W2CoGa [Fm-3m] by DFT (PBE) => unit cell volume (Z = 4) 228.9 Å³
Ba2Au3InGe4 [P-4m2, tetragonal] by DFT (r2SCAN) => volume of the conventional unit cell 233.8 Å³, number of formula units Z 1, volume per atom 23.38 Å³
Zn2SnSiO6 [R3, rhombohedral] by MACE-MPA-0+D3(BJ) (machine-learned potential) => cell volume V (hexagonal axes, 30 atoms) 311.1 Å³
Sn6Ge5Si5 [P3m1] by MACE-MPA-0 (machine-learned potential) => volume of the conventional unit cell (16 atoms) 422.9 Å³, volume per atom 26.43 Å³
V2Pt3Zn [P4/mmm, tetragonal] by r²SCAN+SOC => unit cell volume 84.22 Å³, number of formula units Z 1
Ba4W3TeO16 [P-4, tetragonal] by DFT (r2SCAN) => cell volume V 405.1 Å³, number of formula units Z 1
CeS3 [P21/m, monoclinic] by r²SCAN+rVV10 => cell volume V 194.7 Å³, number of atoms in the cell 8
InSb2S4Cl [C2/m, monoclinic] by r²SCAN+rVV10 => cell volume 365.6 Å³, number of formula units Z 2
Ag2AlTe3 [Cc, monoclinic] by DFT (PBEsol) => unit cell volume (24 atoms) 717.1 Å³
RhO(OH) [Pmn21, orthorhombic] by DFT (r2SCAN) => unit cell volume (8 atoms) 65.92 Å³, volume per atom 8.240 Å³
BaCdBiF [P4/nmm, tetragonal] by DFT (r2SCAN) => conventional cell volume (8 atoms) 215.4 Å³, volume per atom 26.93 Å³
FeNiP [P-62m] by DFT (r2SCAN) => volume of the unit cell 99.84 Å³, number of formula units Z 3
spodumene (LiAlSi2O6) by DFT (r2SCAN) => volume of the unit cell 389.6 Å³, number of atoms in the cell 40
PdGaAl [I4mm] by SevenNet-l3i5 (machine-learned potential) => cell volume 93.11 Å³, number of atoms in the cell 6, volume per atom 15.52 Å³
Ta2Nb3Ti2 [R-3m, rhombohedral] by r²SCAN+SOC => unit-cell volume (hexagonal axes) 371.1 Å³, number of formula units Z 3
In3AlSe6 [Cm] by HSE06+D3(BJ) => volume of the conventional unit cell 492.5 Å³, number of atoms in the cell 20